DFT results

According to GGA-PBEsol, SrBaO4 (space group C2/m) (pressure: 12 GPa) has a longest Ba–neighbour distance in the first coordination sphere of 2.608 Å and a ΔV/V_0 of -13.24 %.